* Ti2TaVSi4 (Pmmm): PET-OMat-S (machine-learned potential) volume of the conventional unit cell 116.8 Å³, number of atoms in the cell 8
* NaLiNb2O6 (R3): optB88-vdW unit-cell volume (hexagonal axes) 351.6 Å³, number of formula units Z 3
* Ba$_{2}$TiNbO$_{6}$ (I4$_{1}$/amd): DFT (r2SCAN) volume of the unit cell (Z = 8) 1063 Å³
* CdAlSbTe (R3m): HSEsol volume of the conventional unit cell (hexagonal axes) 372.6 Å³, number of formula units Z 3
* Ba$_{3}$In$_{2}$P$_{4}$ (C2/c): hybrid DFT (HSE06) volume of the conventional unit cell 1088 Å³, number of atoms in the cell 36, volume per atom 30.21 Å³
* CuNb$_{2}$BSe$_{2}$ (P3m1): DFT (r2SCAN) unit cell volume (6 atoms) 98.70 Å³
* In$_{2}$GaSb$_{2}$As (Imm2): MACE-MPA-0 (machine-learned potential) unit cell volume 381.7 Å³, number of formula units Z 2, volume per atom 31.81 Å³
* KAuS2 (P4/mbm): PET-OMat-S (machine-learned potential) unit-cell volume 207.9 Å³, number of atoms in the cell 8